Within DFT (r2SCAN), CuGa2O4 (space group P4122) is found to have a cell volume of 286.4 Å³ and a number of atoms in the cell of 28. Within DFT (r2SCAN), La5GaSn2 (space group I4/mcm) is found to have a cell volume of 1043 Å³ and a number of formula units Z of 4. Within PET-OMat-S (machine-learned potential), ZrTi2Nb2N5 (space group R3m) is found to have a cell volume (hexagonal axes) of 320.4 Å³, a number of atoms in the cell of 30 and a volume per atom of 10.68 Å³. Within DFT-PBEsol, SrHfO2 (space group R3m) is found to have a volume of the conventional unit cell (hexagonal axes, 12 atoms) of 218.7 Å³. Within r2SCAN+rVV10, Au3IrOF4 (space group P-1) is found to have a unit cell volume of 757.1 Å³, a number of formula units Z of 6 and a volume per atom of 14.02 Å³. Hf2Si3C5 (space group I-4m2) was studied in hybrid DFT (HSE06), where its unit-cell volume equals 248.3 Å³ and its number of formula units Z equals 2. Within DFT-PBE, ordered Hf0.5Zr0.5N (space group P-6m2) is found to have a conventional cell volume (4 atoms) of 47.63 Å³ and a volume per atom of 11.91 Å³. AgMnCrF6 (space group R3) was studied in DFT-PBE, where its unit-cell volume (hexagonal axes, Z = 3) equals 382.3 Å³. CaPdO3 (space group P6_322) was studied in SCAN+rVV10, where its cell volume (Z = 2) equals 134.4 Å³. Within MACE-MPA-0 (machine-learned potential), NiCuAl (space group Imma) is found to have a volume of the conventional unit cell (12 atoms) of 153.8 Å³. Within PET-OMat-S (machine-learned potential), CSi2 (space group P3m1) is found to have a volume of the conventional unit cell (Z = 4) of 151.9 Å³. Within DFT (r2SCAN), Sr3Mg2Al9 (space group Immm) is found to have a volume of the conventional unit cell (28 atoms) of 637.8 Å³. Within rigid-ion Morse (force field), GeSiO4 (space group Pmn2_1) is found to have a volume of the conventional unit cell of 106.4 Å³ and a number of formula units Z of 2. Within r2SCAN+U, chromium antimonate (space group P2_12_12) is found to have a volume of the conventional unit cell (Z = 2) of 127.7 Å³ and a volume per atom of 10.64 Å³. RaSr3 (space group Pm-3m) was studied in DFT (r2SCAN), where its cell volume equals 243.6 Å³ and its number of atoms in the cell equals 4. Within SevenNet-0 (machine-learned potential), Nb6Mn4AgPd (space group I4/mmm) is found to have a unit cell volume (24 atoms) of 375.6 Å³.